Calculated properties

amorphous As24Se39Te37
functional: r2SCAN+rVV10
remark: a learned potential made the glass
mean Z*_As: 1.88 e
mean Z*_Se: -1.26 e
mean Z*_Te: 0.05 e

amorphous Ge30Te57Se13
functional: r2SCAN+rVV10
remark: a learned potential made the glass
mean Z*_Ge: 2.19 e
mean Z*_Se: -1.89 e
mean Z*_Te: -0.72 e

amorphous Si54K30B16 oxide
functional: r2SCAN+rVV10
remark: a learned potential made the glass
mean Z*_B: 2.06 e
mean Z*_K: 1.17 e
mean Z*_O: -1.57 e
mean Z*_Si: 3.02 e

amorphous 32.5In2O3·51.7SnO2·15.9SiO2
functional: r2SCAN+rVV10
remark: a learned potential made the glass
mean Z*_In: 3.33 e
mean Z*_O: -2.06 e
mean Z*_Si: 3.35 e
mean Z*_Sn: 4.04 e

amorphous 37Y2O3·46.6HfO2·16.4TiO2
functional: r2SCAN+rVV10
remark: a learned potential made the glass
mean Z*_Hf: 4.86 e
mean Z*_O: -2.48 e
mean Z*_Ti: 4.57 e
mean Z*_Y: 3.84 e

amorphous 74TiO2·26BaO
functional: r2SCAN+rVV10
remark: a learned potential made the glass
mean Z*_Ba: 2.91 e
mean Z*_O: -2.45 e
mean Z*_Ti: 4.74 e

amorphous 50ZnO·25HfO2·25MgO
functional: r2SCAN+rVV10
remark: a learned potential made the glass
mean Z*_Hf: 4.66 e
mean Z*_Mg: 2.06 e
mean Z*_O: -2.17 e
mean Z*_Zn: 2.07 e

amorphous 25La2O3·43.7SrO·21.2ZrO2·10HfO2
functional: r2SCAN+rVV10
remark: a learned potential made the glass
mean Z*_Hf: 4.48 e
mean Z*_La: 3.98 e
mean Z*_O: -2.48 e
mean Z*_Sr: 2.49 e
mean Z*_Zr: 4.57 e

amorphous Si0.69Mg0.31O1.127N0.376
functional: r2SCAN+rVV10
remark: a learned potential made the glass
mean Z*_Mg: 2.05 e
mean Z*_N: -2.10 e
mean Z*_O: -1.80 e
mean Z*_Si: 3.16 e

amorphous 61.4SiO2·20.5Li2O·18.1GeO2
functional: r2SCAN+rVV10
remark: a learned potential made the glass
mean Z*_Ge: 3.27 e
mean Z*_Li: 1.06 e
mean Z*_O: -1.66 e
mean Z*_Si: 3.18 e

amorphous Ba20Ti20O60
functional: r2SCAN+rVV10
remark: a learned potential made the glass
mean Z*_Ba: 2.79 e
mean Z*_O: -2.22 e
mean Z*_Ti: 3.90 e